sodium manganese tin oxide (Na2MnSnO4) (P2/m), neutral H in an interstitial position, 32-atom cell, from the pure elements by LDA (remark: doubtful: it includes the strain energy of another functional's geometry) → defect formation enthalpy ΔHf 1.03 eV
intermetallic VCo8 (I4/mmm), neutral Co vacancy defect (next to 11 Co and 1 V), 27-atom cell, V-rich by GGA-PBEsol (remark: doubtful) → defect formation enthalpy ΔHf 2.08 eV
Mg3Y3PtCuZn (P3), neutral Mg vacancy defect, 27-atom cell, from the pure elements by HSE (remark: doubtful: it includes the strain energy of another functional's geometry) → defect formation enthalpy ΔHf 1.58 eV
neodymium zinc vanadium oxide (NdZn3V4O12) (Im-3), neutral O vacancy defect, O-rich by r²SCAN → defect formation enthalpy ΔHf 4.48 eV
K2B4O5(OH)4·H2O (P-1), neutral K vacancy defect, K-rich by r²SCAN → defect formation enthalpy ΔHf 5.78 eV
tantalum molybdenum selenide (TaMoSe4), neutral antisite Ta on the Mo sublattice in a sheet, 36-atom cell, from the pure elements by HSE (remark: doubtful: it includes the strain energy of another functional's geometry) → defect formation enthalpy ΔHf -1.09 eV
Ga6AlAs4Sb3 (P1), neutral Al self-interstitial, 28-atom cell, from the pure elements by r²SCAN (remark: doubtful) → defect formation enthalpy ΔHf 3.04 eV
Cs2MoF6 (P-3m1), neutral Cs vacancy, 27-atom cell, from the pure elements by vdW-DF2 (remark: doubtful: it includes the strain energy of another functional's geometry) → defect formation enthalpy ΔHf 4.51 eV
Ga7P2As5 (I-4m2), neutral Ga-on-P antisite, 28-atom cell, from the pure elements by HSE (remark: doubtful: it includes the strain energy of another functional's geometry) → defect formation enthalpy ΔHf 2.86 eV
nickel palladium silicide (NiPd3Si4) (P2_1/m), neutral Ni vacancy defect, Ni-rich by r²SCAN → defect formation enthalpy ΔHf 1.91 eV
Ca3Pt2 (R-3), neutral Ca vacancy, Ca-rich by r²SCAN → defect formation enthalpy ΔHf 1.85 eV
Mg3Pb4S3Se4 (R3m), neutral antisite Pb on the Mg sublattice (site 3 of 3), 42-atom cell, from the pure elements by r²SCAN → defect formation enthalpy ΔHf 1.70 eV
NaMnCl3 (R-3), neutral Mn vacancy, 30-atom cell, from the pure elements by r2SCAN+rVV10 → defect formation enthalpy ΔHf 4.50 eV
intermetallic Ta3W2Mo (Cmmm), neutral antisite Mo on the Ta sublattice (next to 2 Mo and 6 W), 36-atom cell, from the pure elements by r2SCAN+SOC (remark: doubtful: it includes the strain energy of another functional's geometry) → defect formation enthalpy ΔHf 0.00 eV
hafnium chromium aluminum germanide (Hf3CrAl3Ge2) (P31m), neutral Al vacancy defect, 27-atom cell, from the pure elements by HSE (remark: doubtful: it includes the strain energy of another functional's geometry) → defect formation enthalpy ΔHf 0.60 eV
Cd2HgSeTe2 (C2), neutral antisite Hg on the Te sublattice, 24-atom cell, from the pure elements by GGA-PBEsol → defect formation enthalpy ΔHf 1.35 eV
In2AlPSb2 (P3m1), neutral In-on-Al antisite (next to 4 Sb), 48-atom cell, from the pure elements by rev-vdW-DF2 (remark: doubtful: it includes the strain energy of another functional's geometry) → defect formation enthalpy ΔHf 0.34 eV
Y6GaAs2Se3 (C2/m), neutral antisite Ga on the Se sublattice (site 1 of 2), 36-atom cell, from the pure elements by MS-PBEl (remark: doubtful: it includes the strain energy of another functional's geometry) → defect formation enthalpy ΔHf 2.95 eV
chalcopyrite-type zinc tin antimonide, neutral Sb vacancy defect, Sb-rich by r2SCAN+rVV10 → defect formation enthalpy ΔHf 1.69 eV
zirconium titanium tantalum silicide (ZrTiTa2Si8) (Amm2), neutral antisite Ti on the Si sublattice (next to 4 Si, 2 Ta and 2 Ti), 36-atom cell, from the pure elements by AM05 (remark: doubtful: it includes the strain energy of another functional's geometry) → defect formation enthalpy ΔHf 0.53 eV
SnGe3Si2N8 (C2/m), neutral Ge vacancy defect (4-fold site), 28-atom cell, from the pure elements by PET-OMat-S (machine-learned potential) → defect formation enthalpy ΔHf 7.18 eV
PdNF (P-1), neutral F vacancy, 36-atom cell, from the pure elements by HSE (remark: doubtful: it includes the strain energy of another functional's geometry) → defect formation enthalpy ΔHf 2.97 eV
SbTeCl (P3m1), neutral Cl vacancy, 27-atom cell, from the pure elements by HSE06+D3(BJ) (remark: doubtful: it includes the strain energy of another functional's geometry) → defect formation enthalpy ΔHf 2.40 eV
intermetallic TbMgNi (Cmcm), neutral Ni vacancy defect, Ni-rich by r²SCAN → defect formation enthalpy ΔHf 0.99 eV
gallium aluminum arsenide (GaAl6As7) (I-4m2), neutral antisite Al on the As sublattice (site 1 of 4), 28-atom cell, from the pure elements by r2SCAN+rVV10 (remark: doubtful: it includes the strain energy of another functional's geometry) → defect formation enthalpy ΔHf 3.41 eV
manganese phosphide (Mn3P) (I-4), neutral Mn vacancy defect, site 8g at 0.18 0.72 0.49, Mn-rich by r²SCAN → defect formation enthalpy ΔHf 0.99 eV
intermetallic Zr6FeBi2 (P31m), neutral Zr vacancy defect (14-fold site), 27-atom cell, from the pure elements by r2SCAN+SOC (remark: doubtful: it includes the strain energy of another functional's geometry) → defect formation enthalpy ΔHf 2.82 eV
rocksalt zirconium(IV) carbide (Fm-3m), neutral C vacancy defect, C-rich by r²SCAN → defect formation enthalpy ΔHf 1.25 eV
francium zinc phosphide (Fr4ZnP2) (R-3m), neutral antisite P on the Zn sublattice, 28-atom cell, from the pure elements by GGA-PBEsol → defect formation enthalpy ΔHf 1.39 eV
strontium indium bismuth arsenide (Sr2In2Bi2As) (C2/m), neutral In vacancy defect, 28-atom cell, from the pure elements by PET-MAD-S 1.6 (machine-learned potential) → defect formation enthalpy ΔHf 0.70 eV
LiGeBiTe3 (P3m1), neutral antisite Te on the Bi sublattice, 24-atom cell, from the pure elements by HSE (remark: doubtful: it includes the strain energy of another functional's geometry) → defect formation enthalpy ΔHf 1.81 eV
intermetallic Ba2Mg4Sn3Bi (P-4m2), neutral antisite Bi on the Ba sublattice, 30-atom cell, from the pure elements by MACE-MPA-0 (machine-learned potential) → defect formation enthalpy ΔHf 2.53 eV